Compound & Space group & Method & Result \\
\hline
GaAl₄As₃P₂ & R3m & GGA-PBEsol & volume of the unit cell (hexagonal axes) 654.1 Å³; number of atoms in the cell 30; volume per atom 21.80 Å³ \\
SrCd6Zn4 & P-6m2 & HSE06 hybrid DFT & cell volume V 238.0 Å³; number of atoms in the cell 11; volume per atom 21.64 Å³ \\
rock-salt ScSb & Fm3̄m & MACE-MPA-0 (machine-learned potential) & unit cell volume 204.5 Å³; number of atoms in the cell 8 \\
LiAgF₄ (lithium silver fluoride) & C2/m & r2SCAN meta-GGA & volume of the conventional unit cell 146.0 Å³; number of formula units Z 2 \\
FrIF₄ & I4/mcm & r2SCAN meta-GGA & unit cell volume (Z = 4) 605.5 Å³ \\
HfTi3CN3 & Pm-3m & GGA-PBEsol & unit cell volume 80.31 Å³; number of atoms in the cell 8; volume per atom 10.04 Å³ \\
ZrS₅ (zirconium sulfide) & Cmcm & r²SCAN+D3(BJ) & unit cell volume 532.7 Å³; number of formula units Z 4 \\
InW₂O₂F₆ & Cm & r²SCAN+U & unit cell volume (Z = 2) 332.6 Å³ \\
Y₂ZrInO (yttrium zirconium indium oxide) & P4/mmm & MACE-MPA-0 (machine-learned potential) & volume of the unit cell 104.7 Å³; number of atoms in the cell 5 \\
Pd2ZrGa & Fm-3m & r²SCAN0 & unit cell volume (16 atoms) 260.3 Å³ \\
Ca₄ZrN₄ (calcium zirconium nitride) & C2/c & r²SCANh & unit cell volume (36 atoms) 595.8 Å³ \\
ordered AlP₀.₈As₀.₂ & I4̄m2 & r2SCAN meta-GGA & cell volume 418.7 Å³; number of atoms in the cell 20 \\